DFT results

[DFT-r2SCAN] Mg₆NiRh₂ [P4₂/mnm]: electric field gradient Vzz at Ni = 1.01 ×10²¹ V/m², η of the EFG at Ni = 0.56, absolute value of eQV_zz/h at the nickel nucleus = 3.95 MHz, max. NQR freq. (Ni) = 2.07 MHz, electric field gradient Vzz at Rh = 1.76 ×10²¹ V/m², η of the EFG at Rh = 0.77
[DFT-HSE06] MgSnP₂ [P2₁/c]: calculated Eg^dir = 1.64 eV, bandgap calculated with spin–orbit coupling (SOC) = 1.64 eV
[HSE06+BSE] Ag₂SnCl₆ [R-3]: binding energy of the lowest zero-momentum exciton = 0.891 eV, first bright exciton energy EX = 2.665 eV
[GFN1-xTB (tight binding)] SnSi₃Ge₆ [Cm], at 8 GPa: mean atomic volume = 22.2 A^3/atom
[DFT-r2SCAN] ScTaPt2Sn2 [Pmn21]: elastic stiffness C11 = 246 GPa, elastic stiffness C12 = 88.7 GPa, elastic stiffness C13 = 110 GPa, elastic stiffness C22 = 239 GPa, elastic stiffness C23 = 109 GPa, elastic stiffness C33 = 223 GPa
[MACE-MPA-0 (machine-learned potential)] Rb₂CdO₂ [I4/mmm]: arithmetic mean of the Voigt and Reuss shear moduli = 9.57 GPa, Young's modulus E in the Hill approximation = 24.70 GPa, c11 = 25.66 GPa, c12 = 7.19 GPa, c13 = 16.67 GPa, c33 = 74.70 GPa
[RPBE] (112) Mn₃Al surface [I4/mmm]: adsorption energy of atomic nitrogen at the GGA-RPBE level = -0.93 eV
[DFT-r2SCAN] MgZn₂Se₃ [Cc]: elastic stiffness C46 = -9.3 GPa
[DFT-r2SCAN] Sc2Rh3Ga2 [C2/m]: spectral reflectance R(λ) at 450 nm = 40 %, spectral reflectance R(λ) at 550 nm = 48 %, spectral reflectance R(λ) at 633 nm = 53 %, spectral reflectance R(λ) at 650 nm = 53 %
[r2SCAN+rVV10] PtSeS/ZrS₂ heterobilayer: binding energy per unit area = 14.40 meV/Å^2, interlayer distance = 3.248 angstrom, interface dipole (ID) = -0.022 eV
[DFT-r2SCAN] GaAl₃N₄ [Pm], at 300 K: cubic anharmonicity of the forces at classical thermal amplitudes as a percentage of the harmonic term = 13, Γ_4ph as a percentage of Γ_total for heat-carrying phonons = 2, coherences' conductivity κC as a percentage of total lattice thermal conductivity = 0.00
[DFT-r2SCAN] double perovskite Eu₂HoTaO₆: n(Eu 5d) per atom summed over filled states = 0.8, centroid of the occupied Eu 5d PDOS (E_VBM = 0) = -5.88 eV, n(Eu 4f) per atom summed over filled states = 6.9, centroid of the occupied Eu 4f PDOS (E_VBM = 0) = -0.09 eV, n(Ho 5d) per atom summed over filled states = 1.2, centroid of the occupied Ho 5d PDOS (E_VBM = 0) = -6.16 eV
[DFT-PBEsol] Ga4Al3NP6 [R3m]: hole conductivity effective mass (directional harmonic mean) = 0.270 mₑ
[DFT-r2SCAN] Nb₂Fe₃Al [P6₃/mmc]: ρλ along the worst axis = 22.8 ×10⁻¹⁶ Ω m²
[DFT-r2SCAN] hexagonal La2O2S [P-3m1], +4.5% biaxial strain in the (0001) plane: ε⊥ (normal to the (0001) plane) = -3.828 %
[DFT-r2SCAN] K₄Si₂₃ [Pm-3n]: calculated band gap = 0.00 eV
[r2SCAN+rVV10] CsKCdI₄ [P2₁/m]: average atomic basin volume of cesium from Bader analysis = 41.4 Å3, average atomic basin volume of potassium from Bader analysis = 23.6 Å3, average atomic basin volume of cadmium from Bader analysis = 22.2 Å3, average atomic basin volume of iodine from Bader analysis = 56.3 Å3
[DFT-r2SCAN] Cu₈Ni₄Fe₃AlS₁₆ [I-42m]: largest atomic magnetic moment = 3.34 Bohr magnetons, magnetic polarization J = 0.00 T
[DFT-r2SCAN] NiSi/Si (001) Schottky junction, with segregated Ag: energy per unit interface area = 1.44 J/m²
[DFT-HSE06] Cd4Te3S [Pmm2], Li on Cd's site, site 1b at 0 0.5 0.06: ε(0/1−) − Ev = 0.04 eV, Ec − ε(0/1−) = 1.31 eV
[r2SCAN+D3(BJ)] InAlCl₆ [C2]: hole conductivity effective mass (directional harmonic mean) = 2.119 mₑ, median of the energy distribution of optical transitions = 10.10 eV
[DFT-r2SCAN] (010) HfZrO surface [P2₁/c], outermost layer half a plane of O, subsurface HfZr: electron work function = 3.90 eV
[DFT-r2SCAN] BaPt₃Ge₂ [C2/m]: hyperbolic spectral bandwidth Δ(ħω) = 0.00 eV, mean ε2 over 800–2500 nm (interband only, no Drude term) = 40
[r2SCAN with HSE06 band edges] chalcopyrite-type zinc silicon phosphide, Li atom occupying a Zn lattice site (LiZn), in the growth that favours it most: defect formation energy with EF halfway between the VBM and CBM = 0.42 eV
[DFT-r2SCAN] SrRhPt [Imma]: elastic stiffness C11 = 203 GPa, elastic stiffness C12 = 79.6 GPa, elastic stiffness C13 = 99.7 GPa, elastic stiffness C22 = 217 GPa, elastic stiffness C23 = 91.5 GPa, elastic stiffness C33 = 188 GPa
[SG4] Li₂ZnBrCl₃ [Cm]: arithmetic mean of the Voigt and Reuss shear moduli = 6.47 GPa, Young's modulus E in the Hill approximation = 16.92 GPa, max. Γ phonon freq. (computed cell) = 351.7 cm^-1, ΔE_mix vs. P-42m Li₂ZnBr₄ and P-42m Li₂ZnCl₄ = 1.221 meV atom⁻¹, Poisson's ratio (Hill) = 0.307, longitudinal wave velocity of the polycrystalline aggregate = 2.981 km s⁻¹
[PBEsol+DMFT] YTiPt₂ [P4/mmm]: highest long-lived on-site d-electron moment in the paramagnetic (PM) phase = 0.100 Bohr magnetons, max. d-shell μ_inst = 1.570 Bohr magnetons, quasiparticle mass renormalization = 1.071
[r2SCAN+rVV10] In₂AlAsSe₃ [Cm]: n(As 4p) per atom summed over filled states = 3.8, centroid of the occupied As 4p PDOS (E_VBM = 0) = -2.87 eV, n(Se 4p) per atom summed over filled states = 4.5, centroid of the occupied Se 4p PDOS (E_VBM = 0) = -2.74 eV
[DFT-r2SCAN] Y2MgPd2 [P4/mbm]: Re εr at 633 nm wavelength = -5.3, imaginary part of the dielectric function at 633 nm = 12
[DFT-PBEsol] KLiCu2Br4 [I222]: formation enthalpy = -1.03 eV per atom
[r2SCAN+rVV10] NaC3H2O3N3·H2O [P-1]: elastic stiffness C11 = 30.2 GPa, elastic stiffness C12 = 15.5 GPa, elastic stiffness C13 = 23.1 GPa, elastic stiffness C22 = 112 GPa, elastic stiffness C23 = 35.0 GPa, elastic stiffness C33 = 63.7 GPa
[DFT-HSE06] K₈MnGa₄Al₃O₁₆(OH)₄ [P1]: calculated Eg^dir = 1.99 eV, bandgap calculated with spin–orbit coupling (SOC) = 1.99 eV